Simulation summary

Formula	Symmetry	Case	Functional	Result
CdPb5S3Se3	Pmm2, orthorhombic	Cd_i[0] defect, calculated in a cell of 24 atoms	DFT (r2SCAN)	maximum displacement of a host atom from its unrelaxed position 1.224 Å
BaAcPuO6	P-31c	-	DFT (r2SCAN)	Pu spin moment magnitude (with SOC) 1.07 Bohr magnetons; total spin magnetization with SOC 0.95 μB per formula unit